Calculated properties

Compound; Space group; Theory; Permittivity at 633 nm (ε1); Permittivity at 633 nm (ε2)
NiSrGe3; I4mm, no. 107; r2SCAN meta-GGA; 5.4; 21
Sc4GeS3; I4/mmm; r2SCAN meta-GGA; 4.4; 8.1
Ni2Y5Ge; I4/mcm, no. 140; r2SCAN meta-GGA; -3.1; 18
CaSr; P4/nmm, no. 129; r2SCAN meta-GGA; -8.9; 4.7
Pt5Si; C2/m, no. 12; r2SCAN meta-GGA; -10; 24
BiCu4Sr2Sb3; P-4m2, no. 115; r2SCAN meta-GGA; 12; 6.4
Cu4PtNb; F-43m, no. 216; r2SCAN meta-GGA; 4.9; 23
YSc2P3; P-3m1; r2SCAN meta-GGA; 8.2; 12
Bi2CuBa; P4/nmm, no. 129; r2SCAN+rVV10; 2.5; 3.6
Nb2CP; P63/mmc, no. 194; r2SCAN meta-GGA; -0.03; 20
Ir2Y3Si4; C2/m, no. 12; r2SCAN meta-GGA; 3.5; 16
Er5Si3C; P63/mcm, no. 193; r2SCAN meta-GGA; 6.6; 13
Cd2Au2AgMgY3; Amm2, no. 38; r2SCAN meta-GGA; -5.0; 20
Al3GaMg; P21/m, no. 11; r2SCAN meta-GGA; -37; 37
Zn6Ni5; Immm, no. 71; r2SCAN meta-GGA; -8.5; 13
Mo9NiSi6; I-42m; r2SCAN meta-GGA; -2.8; 27
CuPt3Sc3Ge2; P-62m, no. 189; r2SCAN meta-GGA; 4.5; 13
Sn2Pd2Rh; Cmc21, no. 36; r2SCAN meta-GGA; -0.20; 20
Zr5Bi2; C2/c; r2SCAN meta-GGA; 3.9; 22
Ba2AgZn4In3; P-4m2; r2SCAN meta-GGA; -7.9; 20
La2Ir4InSb3; P-4m2; r2SCAN meta-GGA; 5.2; 14
PdIrZrSc; F-43m, no. 216; r2SCAN meta-GGA; -5.6; 12
In5PtMg8; I-4m2, no. 119; r2SCAN meta-GGA; -24; 25
Rb7Au5H2; Immm; r2SCAN meta-GGA; 1.3; 0.95